Calculated properties

1. triclinic lead bismuth magnesium oxide (PbBi₂MgO₈) (P1̄, #2): r2SCAN, harmonic, at constant volume constant-volume heat capacity at 298 K (r2SCAN, harmonic approximation) 236 J/(mol K)
2. cubic GeMg₃₂Si₁₅ (Im3̄m, #229), element: Ge: r2SCAN, harmonic, at constant volume constant-volume heat capacity at 298 K (r2SCAN, harmonic approximation) 1075 J/(mol K)
3. TiMoB (Cmcm): r2SCAN, harmonic, at constant volume constant-volume heat capacity at 298 K (r2SCAN, harmonic approximation) 57.6 J/(mol K)
4. rhombohedral scandium zirconium nitride (Sc₅Zr₃N₈) (R3̄m, #166), element: N: r2SCAN, harmonic, at constant volume constant-volume heat capacity at 298 K (r2SCAN, harmonic approximation) 304 J/(mol K)
5. hexagonal YPd₃Al₂ intermetallic (P6₃/mmc, #194): r2SCAN+rVV10, harmonic, at constant volume constant-volume heat capacity at 298 K (r2SCAN, harmonic approximation) 139.8 J/(mol K)
6. tetragonal indium lead antimonide (InPb₂Sb) (I4̄2d, #122): r2SCAN+rVV10, harmonic, at constant volume constant-volume heat capacity at 298 K (r2SCAN, harmonic approximation) 97.6 J/(mol K)
7. MoGeSi (P4/nmm): r2SCAN, harmonic, at constant volume constant-volume heat capacity at 298 K (r2SCAN, harmonic approximation) 65.1 J/(mol K)
8. orthorhombic BaMgF₄ (barium magnesium fluoride) (Cmc2₁, #36): r2SCAN, harmonic, at constant volume constant-volume heat capacity at 298 K (r2SCAN, harmonic approximation) 129.6 J/(mol K)
9. rhombohedral C₄NTi₅ (R3̄m, #166): r2SCAN, harmonic, at constant volume constant-volume heat capacity at 298 K (r2SCAN, harmonic approximation) 172 J/(mol K)
10. tetragonal BeP₄Si₂Zn (I4̄, #82): r2SCAN, harmonic, at constant volume constant-volume heat capacity at 298 K (r2SCAN, harmonic approximation) 158.4 J/(mol K)
11. HfP2S6 (Fdd2): r2SCAN+rVV10, harmonic, at constant volume constant-volume heat capacity at 298 K (r2SCAN, harmonic approximation) 188.1 J/(mol K)
12. orthorhombic DyPdCd₂ intermetallic (Cmcm, #63): r2SCAN, harmonic, at constant volume constant-volume heat capacity at 298 K (r2SCAN, harmonic approximation) 97.6 J/(mol K)